Computed values

Calculations on zinc-blende magnesium telluride with GGA-PBEsol yield a unit-cell volume of 267.1 Å³ and a number of formula units Z of 4. Calculations on Y₂NiGe [No. 38] with r²SCAN yield a unit-cell volume (8 atoms) of 173.4 Å³. Calculations on FeNi₆Al [No. 123] with EAM (force field) yield a unit-cell volume of 91.86 Å³ and a number of formula units Z of 1. Calculations on CrCoP₂ [No. 26] with r²SCAN yield a unit-cell volume (8 atoms) of 95.92 Å³ and a volume per atom of 11.99 Å³. Calculations on Ge₅Si₁₁ [No. 6] with GFN1-xTB (tight binding) yield a unit-cell volume of 362.5 Å³ and a number of formula units Z of 1. Calculations on MoP₂S [No. 2] with r²SCAN yield a unit-cell volume (Z = 4) of 291.4 Å³. With GGA-PBEsol, we obtain for AgCuIn₆ [No. 12] a unit-cell volume (16 atoms) of 368.6 Å³. With PET-OMat-S (machine-learned potential), we obtain for RbKCu₂H₄ [No. 216] a unit-cell volume of 465.5 Å³ and a number of atoms in the cell of 32. Calculations on SrPd₂Pb₂ [No. 129] with GGA-PBEsol yield a unit-cell volume of 244.8 Å³ and a number of formula units Z of 2. With GGA-PBEsol, we obtain for Ba2Ga3Si [P6/mmm] a unit-cell volume of 321.0 Å³ and a number of formula units Z of 2. With r²SCAN+rVV10, we obtain for ZrTi2S6 [C2/m] a unit-cell volume of 368.6 Å³ and a number of atoms in the cell of 18. With r²SCAN+D3(BJ), we obtain for ZrPtSTe₃ [No. 6] a unit-cell volume of 153.8 Å³, a number of atoms in the cell of 6 and a volume per atom of 25.63 Å³. With r²SCAN, we obtain for B2 LaZn a unit-cell volume of 52.91 Å³, a number of formula units Z of 1 and a volume per atom of 26.46 Å³. Calculations on NaCuF₄ [No. 127] with r²SCAN yield a unit-cell volume (12 atoms) of 146.2 Å³ and a volume per atom of 12.18 Å³. Calculations on Zn₇Mn₉S₁₆ [No. 81] with r²SCAN yield a unit-cell volume of 658.2 Å³ and a number of formula units Z of 1. Calculations on K₂NaSbO₄ [No. 82] with B1WC yield a unit-cell volume (16 atoms) of 293.0 Å³. Calculations on Mg₂Fe₃CrO₈ [No. 166] with r²SCAN+U yield a unit-cell volume (hexagonal axes, 42 atoms) of 450.2 Å³. Calculations on MgWSe₄ [No. 13] with HSE06 yield a unit-cell volume (Z = 2) of 283.4 Å³ and a volume per atom of 23.61 Å³. Calculations on C3H5I5NNb [Pna21] with HSE06+D3(BJ) yield a unit-cell volume (Z = 4) of 1358 Å³. With r²SCAN+D3(BJ), we obtain for ordered Zr₀.₅Ti₀.₅Al₃ [No. 187] a unit-cell volume of 129.1 Å³ and a number of atoms in the cell of 8. Calculations on LiZnFeO₃ [No. 5] with r²SCAN yield a unit-cell volume of 110.0 Å³, a number of atoms in the cell of 12 and a volume per atom of 9.167 Å³. With MS2, we obtain for calcite-type indium borate a unit-cell volume (hexagonal axes, 30 atoms) of 314.8 Å³ and a volume per atom of 10.49 Å³. With r²SCAN, we obtain for MgAu₂In [No. 225] a unit-cell volume (16 atoms) of 298.4 Å³. Calculations on Zr₂TiVSi₄ [No. 47] with GGA-PBE yield a unit-cell volume (Z = 1) of 127.6 Å³.